Computed values

Fr2TeBr4Cl2 (I4/mmm) | r2SCAN+rVV10 | average volume per atom: 35 Å3/atom
tetragonal Nb<sub>5</sub>Si<sub>3</sub>(110) on fcc Cu(110) | r2SCAN+rVV10 | work of interfacial separation: 3.66 J m-2 | shortest film–substrate distance: 2.36 Å | contact potential: -0.482 eV
Au<sub>3</sub>Al<sub>2</sub>GaSe<sub>6</sub> (gold aluminum gallium selenide) (C2/m, No. 12) | WC (remark: doubtful) | hole effective mass m<sub>h</sub>* harmonically averaged over directions: 0.473 m_e
BaRu<sub>3</sub>O<sub>12</sub> (barium ruthenium oxide) (R3c, No. 161) | HSE | magnitude of the largest Ru magnetic moment within atomic spheres: 0.26 μB
MoO(PO4) (Cc) | r2SCAN+U | P<sub>s</sub>: 50.7 μC cm⁻² | upper bound on the polarization switching barrier: 30.6 meV/atom
Pb<sub>2</sub>HgSn<sub>3</sub>Se<sub>6</sub> (lead mercury tin selenide) (C2/m, No. 12) | MACE-MPA-0 (machine-learned potential) | bulk modulus B: 25 GPa
PbSn2Cl6 (P21/c), 119Sn Mössbauer spectrum | r2SCAN+rVV10 | Sn Mössbauer shift δ (w.r.t. CaSnO<sub>3</sub> or SnO<sub>2</sub>): 4.02 mm/s | nuclear quadrupole splitting of Sn: 0.75 mm/s | principal EFG component V<sub>zz</sub> at the Sn site: -9.02 ×10²¹ V/m² | (V<sub>xx</sub> − V<sub>yy</sub>)/V<sub>zz</sub> at the Sn site: 0.11
Co-Ru compound CoRu<sub>3</sub> (P6<sub>3</sub>/mmc, No. 194), (10-11) face | r²SCAN | E<sub>vac</sub> − E<sub>F</sub>: 4.7 eV
Cu-Al compound Cu<sub>3</sub>Al (P4/mmm, No. 123) | r²SCAN | average Bader charge of Cu: -0.53 e | average Bader charge of Al: 1.59 e
Mo-Rh-Pt compound MoRh<sub>2</sub>Pt<sub>4</sub> (C2/m, No. 12) | r²SCAN | average Bader charge of Mo: 1.21 e | average Bader charge of Rh: -0.06 e | average Bader charge of Pt: -0.27 e
Y<sub>6</sub>AsBi<sub>5</sub> (C2/m, No. 12) | GGA-PBEsol | average volume per atom: 29 Å3/atom
vanadium pentoxide (V<sub>2</sub>O<sub>5</sub>) (Pnma, No. 62), Mo-for-vanadium substitution (Mo<sub>V</sub>) | the study of a defect in HSE06 (with r2SCAN+rVV10's lattice and size correction) | deepest defect transition level measured from the nearer of the VBM and CBM (HSE06): 1.15 eV | E<sub>C</sub> − E<sub>D</sub> of the dopant (HSE06): 1.15 eV
russellite bismuth tungstate, O-site vacancy (V<sub>O</sub>), 4a (0.24, 0.5, 0.78) | r2SCAN with HSE06 band edges (remark: further charges may be stable) | emission FWHM at 300 K for hole capture in charge state 0: 0.55 eV
scheelite-type barium tungstate, T = 600 K | r²SCAN | 50% quantile of the κ<sub>L</sub>-weighted phonon frequency distribution: 42 cm^-1 | 90% quantile of the κ<sub>L</sub>-weighted phonon frequency distribution: 173 cm^-1
Ge<sub>2</sub>ON<sub>2</sub> (Cmc2<sub>1</sub>, No. 36), Al-for-Ge substitution (Al<sub>Ge</sub>) | r2SCAN with HSE06 band edges (remark: further charges may be stable) | emission linewidth at 300 K for electron capture by the 0 charge state: 0.60 eV
Cu2TiSe3 (C2/m) | GGA-PBEsol | VRH shear modulus G: 29.67 GPa | VRH Young's modulus: 76.15 GPa | Poisson's ratio (Hill): 0.283 | longitudinal wave speed c<sub>L</sub> in a polycrystal: 4.010 km/s | speed of sound (shear waves, polycrystal): 2.205 km/s | Debye temperature from elastic constants: 275.8 K
wolframite-type InVO4 (P2/c), (001) surface, ending in O over O and InV, from the bulk band edges | HSE | conduction band minimum below the vacuum level: 4.6 eV
Ga<sub>4</sub>P<sub>2</sub>AsSb (I-4, No. 82) | r²SCAN | formation energy per atom: -0.4 eV/atom
Ti-Ru-Au compound Ti<sub>4</sub>RuAu (P4/mmm, No. 123) | HSE | electronic density of states near the Fermi level (within about 0.2 eV): 0.378 states/eV per atom
Cu-Zn compound CuZn<sub>3</sub> (Pmmn, No. 59) | r²SCAN | optical reflectivity R at 450 nm: 67 % | optical reflectivity R at 550 nm: 58 % | optical reflectivity R at 633 nm: 42 % | optical reflectivity R at 650 nm: 36 %
AlSnTaO6 (P42nm) | HSE | theoretical minimum direct band gap: 3.95 eV | theoretical band gap with SOC: 3.96 eV
Sr-Au-Ga compound Sr<sub>2</sub>Au<sub>2</sub>Ga (C2/m, No. 12) | r²SCAN | ρλ product along the least favorable axis: 38.0 ×10⁻¹⁶ Ω m²
Mg2C (Fm-3m), +3% biaxial strain in the (001) plane, other dimensions held | GGA-PBEsol | lowest zone-center optical phonon frequency (negative if imaginary): 333.9 cm^-1
Ta-Re-Os-Al compound TaReOsAl (F-43m, No. 216) | r²SCAN | modulus of rigidity: 126 GPa | modulus of elasticity: 328 GPa